DFT results

- LaNi₄Cu (P6̄m2, #187): r²SCAN net magnetic moment per formula unit 1.04 μB
- HfMnGe (Pnma, #62): r²SCAN magnetic moment 0.00 μB/formula unit
- Zr2Co (I4/mmm): GGA-PBEsol total magnetic moment 0.45 μB per formula unit
- Sr₈O₇(O₂) (P4/mmm, #123): r²SCAN total magnetic moment per formula unit 0.00 μB
- Cd₃Cu₅O₈ (Imm2, #44): PBE+D3(BJ) (remark: another spin order may be lower) net magnetic moment per formula unit 1.04 μB
- RhPdBe₂ (Cmmm, #65): r²SCAN magnetic moment per formula unit 0.00 μB
- La₂BiNiO₆ (P4/mmm, #123): GGA-PBEsol net moment 0.40 μB/formula unit
- ThZrSb (I4/mmm, #139): r2SCAN+rVV10 magnetic moment 0.00 μB/formula unit
- RbKNpF6 (P-31c): r²SCAN total spin moment per formula unit 0.00 μB
- Ba₂SbCl₃ (Pnma, #62): HSEsol net magnetic moment 0.00 μB per formula unit
- LaBiZnO4 (P21/m): r2SCAN+rVV10 net magnetic moment 0.00 μB/formula unit
- Mn₂GaAl (P4/mmm, #123): LDA (remark: other calculations of this phase find no net moment) total spin moment 3.79 μB/formula unit
- MnFe (P3̄m1, #164): r²SCAN net magnetic moment 0.00 μB per formula unit
- Cs₂PtTe₂ (Immm, #71): r2SCAN+rVV10 net moment per formula unit 0.00 μB
- TaNbSi₄P₈ (Pm, #6): r2SCAN+D4 magnetic moment 0.00 μB per formula unit
- Ni₃Pt₂Ga₂ (C2/m, #12): r²SCAN total magnetic moment 1.16 μB/formula unit
- Sr₃SiO₅ (P4/ncc, #130): HSE magnetic moment 0.00 μB per formula unit
- C14 ScFe₂: AM05 magnetic moment 2.35 μB/formula unit
- Ba₃Fe₂Ge₄O₁₄ (C2, #5): r²SCAN magnetic moment 0.00 μB/formula unit
- La₃Au₃Sb₄ (I4̄3d, #220): r²SCAN magnetic moment 0.00 μB per formula unit
- Sr2CoO2Cl2 (I4/mmm): rev-vdW-DF2 (remark: other calculations of this phase find no net moment) net magnetic moment 2.24 μB/formula unit
- SbSe₂F₆ (P1̄, #2): r2SCAN+D4 total spin moment 0.00 μB per formula unit
- Cs₂TeOF₄ (Cmcm, #63): r2SCAN+rVV10 total magnetic moment 0.00 μB/formula unit
- PbMg₈Hg₁₆Cd₇S₃₂ (I4̄2m, #121): HSEsol net magnetic moment 0.00 μB per formula unit